First-principles data

## CaAu$_{8}$Bi$_{3}$ [#160]
r2SCAN results
remark: metallic, and in good metals electrons carry most of the heat
bulk over shear modulus: 4.31
longitudinal sound speed: 3.02 km/s
transverse sound speed: 1.27 km/s
mean sound speed: 1.44 km/s
Debye temperature: 154 K
minimum lattice thermal conductivity: 0.40 W/(m K)

## La$_{5}$PtZn$_{2}$ [#55]
r2SCAN results
interband ε2 (3 eV): 7.4
interband ε2 (5 eV): 6.4

## NbTe$_{4}$(100)/Zr$_{3}$Al$_{3}$C$_{5}$(0001) stack
r²SCAN+rVV10 results
work of separation: 1.56 J/m²
shortest distance across: 2.68 Å
contact potential: 2.02 eV

## Cu6Zn3Sn3Se4S8 [Cm]
HSE06 results
formation energy: -0.56 eV/atom

## Ge$_{4}$SO$_{7}$ [#146]
PBEsol results
volume: 10.0 Å³/atom

## C$_{7}$H$_{13}$CoN$_{12}$ [#2]
r²SCAN+rVV10 shifted to the HSE06 gap results
onset of direct absorption at 1 per μm: 3.62 eV
calculated onset above band gap: 0.02 eV
onset of direct absorption at 10 per μm: 4.43 eV
direct absorption at 589 nm: 0.00 per μm
efficiency of an ideal solar cell 0.5 μm thick by direct absorption: 0.7 %

## Dion–Jacobson phase CsSr$_{2}$Nb$_{3}$O$_{10}$, holes
r²SCAN + spin-orbit coupling results
Seebeck coefficient at 900 K (doping 1e+18 per cm³): 831 μV/K
Seebeck coefficient at 900 K (doping 1e+19 per cm³): 633 μV/K
Seebeck coefficient at 900 K (doping 1e+20 per cm³): 434 μV/K
Seebeck coefficient at 900 K (doping 1e+21 per cm³): 234 μV/K

## TiMn$_{4}$Pt$_{15}$ [#123]
r²SCAN + spin-orbit coupling results
magnetic anisotropy constant: -0.71 MJ/m³
magnetic anisotropy energy: -0.33 meV per magnetic atom
spin magnetisation: 0.73 T

## LuTaO$_{4}$ [#88], Lu on the Ta site (Lu$_{Ta}$), in the growth that favours it most
r²SCAN with HSE06 band edges results
remark: further charges may be stable
formation energy with Fermi level in mid gap: -0.53 eV

## Ca2GaSbO6 [P21/c]
r2SCAN results
rms displacement along one axis at 0 K (Ca): 0.047 Å
rms displacement along one axis at 0 K (Ga): 0.035 Å
rms displacement along one axis at 0 K (Sb): 0.028 Å
rms displacement along one axis at 0 K (O): 0.055 Å

## HfGa [#57]
r2SCAN results
interband ε2 (3 eV): 14
interband ε2 (5 eV): 11

## Ca$_{2}$TaMoO$_{6}$ [#14]
r²SCAN+U+rVV10 results
bulk modulus: 179 GPa

## Nb$_{3}$MoW$_{2}$Ru$_{3}$Ni$_{3}$ [#2]
HSE06 results
calculated band gap: 0.00 eV

## Cu$_{6}$AmO$_{8}$Cl [#225]
r²SCAN+U results
calculated band gap: 0.00 eV

## Ruddlesden-Popper Rb$_{3}$Cd$_{2}$Cl$_{7}$, holes
HSE06 + spin-orbit coupling results
Seebeck coefficient at 300 K (doping 1e+18 per cm³): 730 μV/K
Seebeck coefficient at 300 K (doping 1e+19 per cm³): 531 μV/K
Seebeck coefficient at 300 K (doping 1e+20 per cm³): 332 μV/K
Seebeck coefficient at 300 K (doping 1e+21 per cm³): 122 μV/K

## HfNbZn$_{2}$ [#123]
r2SCAN results
bulk modulus: 135 GPa

## LiAlGeS$_{4}$ [#82]
r2SCAN results
field gradient Vzz (S): 14.4 ×10²¹ V/m²
field gradient's asymmetry (S): 0.64
quadrupole coupling size (S): 24.1 MHz
highest NQR line (S): 12.9 MHz

## Xe [#229]
r²SCAN+D3(BJ) results
remark: doubtful
hole mass (harmonic mean over directions): 1.599 m_e

## ordered Mg$_{0.75}$Hg$_{0.25}$Te [#215], Li-on-Mg substitution (Li$_{Mg}$)
HSE06 results
remark: further charges may be stable
transition level above valence band (+1/-1): 0.47 eV
transition level below conduction band (+1/-1): 1.52 eV

## SrCeBiAuO6 [P2/m]
r2SCAN results
calculated band gap: 1.13 eV

## LaSi$_{3}$N$_{5}$ [#19]
r2SCAN results
electron mass (along a): 2.5 m_e
electron mass (along b): 3.5 m_e
electron mass (along c): 8.2 m_e

## monoclinic HfO$_{2}$, complex of a La-on-Hf substitution and a Ta-on-Hf substitution (La$_{Hf}$–Ta$_{Hf}$)
HSE06 results
transition level above valence band (+1/0): 0.59 eV
transition level below conduction band (+1/0): 5.10 eV
transition level above valence band (0/-1): 4.75 eV
transition level below conduction band (0/-1): 0.93 eV
transition level above valence band (-1/-2): 5.37 eV
transition level below conduction band (-1/-2): 0.32 eV

## NaMnAs [#129]
r2SCAN results
mean Bader basin volume (Na): 10.1 Å³
mean Bader basin volume (Mn): 14.3 Å³
mean Bader basin volume (As): 37.0 Å³

## LaCN$_{2}$Cl [#11]
HSE06+BSE results
remark: doubtful
binding energy of the lowest direct exciton: 0.808 eV
energy of the lowest bright exciton: 4.157 eV
refractive index at 589 nm with excitons: 2.237